First-principles data

formula, space group, theory, result
scheelite WSrO4, -, r2SCAN meta-GGA, unit cell volume 354.1 Å³; number of atoms in the cell 24; volume per atom 14.75 Å³
AlNi6Ta, Fm-3m, r2SCAN meta-GGA, unit cell volume 367.4 Å³; number of formula units Z 4
Ti(CO3)2, Pa-3, HSE06 hybrid DFT, volume of the unit cell (36 atoms) 428.8 Å³
KFeSe2O8, C2/m, r2SCAN+U, unit cell volume 360.0 Å³; number of formula units Z 2; volume per atom 15.00 Å³
InNiRhSc, Imm2, SG4, unit-cell volume (Z = 2) 125.0 Å³
MnRb3O3, C2/m, r2SCAN meta-GGA, unit cell volume (Z = 4) 557.2 Å³
Zr3DyN2, P63/mmc, r2SCAN meta-GGA, cell volume 202.9 Å³; number of formula units Z 2
V4IrAu, P4/mmm, PET-OMat-S (machine-learned potential), cell volume 86.34 Å³; number of atoms in the cell 6; volume per atom 14.39 Å³
Zn17La2, R-3m, r2SCAN meta-GGA, "cell volume V (hexagonal axes, Z = 3) 927.9 Å³; volume per atom 16.28 Å³"
Zr4Os3Cl2, I4/mmm, DFT (PBE), volume of the conventional unit cell 365.8 Å³; number of atoms in the cell 18
CuAl2-type CuIn2, -, AM05, volume of the conventional unit cell (12 atoms) 229.8 Å³
Ni2CoSi6, P-3m1, PET-MAD-S 1.6 (machine-learned potential), volume of the conventional unit cell 114.3 Å³; number of atoms in the cell 9; volume per atom 12.70 Å³
Bi2OS2, P4/nmm, r2SCAN+D3(BJ), volume of the unit cell (Z = 2) 216.5 Å³
V10CrMo, C2/m, r2SCAN meta-GGA, volume of the unit cell 318.4 Å³; number of atoms in the cell 24; volume per atom 13.27 Å³
AlGa3N3Sb, P3m1, HSE06 hybrid DFT, unit cell volume 120.2 Å³; number of atoms in the cell 8
K2CdO2, Pbcn, r2SCAN meta-GGA, conventional cell volume (Z = 4) 381.4 Å³
Pt2RhZn, Pmm2, rMS-RPBEl, unit cell volume 57.47 Å³; number of formula units Z 1
Cu5Sc, F-43m, r2SCAN meta-GGA, cell volume V 317.8 Å³; number of formula units Z 4
CaAgO2, C2/m, r2SCAN meta-GGA, unit-cell volume 213.8 Å³; number of formula units Z 4; volume per atom 13.36 Å³
BaMg3TiN4, Cm, r2SCAN meta-GGA, cell volume 250.7 Å³; number of formula units Z 2
TiZrHfN3, Imm2, DFT (PBEsol), unit cell volume 130.8 Å³; number of formula units Z 2
In6AgPt, P-6m2, MS0, cell volume 185.4 Å³; number of atoms in the cell 8; volume per atom 23.17 Å³
MoZr4N5, R-3m, DFT (PBEsol), "volume of the unit cell (hexagonal axes, Z = 3) 340.8 Å³"
Bi2SrO4, C2/m, HSE06+D3(BJ), unit cell volume 481.1 Å³; number of formula units Z 4
PbPdY, P-62m, r2SCAN meta-GGA, cell volume 204.0 Å³; number of formula units Z 3
alpha-quartz SiO2, P3221, Vashishta (force field), cell volume (Z = 3) 113.2 Å³
TiO2, Fd-3m, r2SCAN meta-GGA, unit-cell volume 581.3 Å³; number of formula units Z 8
Fe12Si2O23H2, C2, r2SCAN+U+rVV10, unit cell volume (Z = 2) 829.1 Å³
Hf2GeNbO8, Pmm2, DFT (PBEsol), volume of the conventional unit cell (Z = 1) 127.5 Å³; volume per atom 10.62 Å³
Ga5As3Sb2, R3m, MACE-MPA-0+D3(BJ) (machine-learned potential), cell volume V (hexagonal axes) 753.6 Å³; number of formula units Z 3
InKBr3, R3, HISS+SOC, "cell volume (hexagonal axes, 30 atoms) 1108 Å³; volume per atom 36.92 Å³"
Sn2Ge3Se5, Immm, PET-OMAD-S (machine-learned potential), cell volume 467.5 Å³; number of formula units Z 2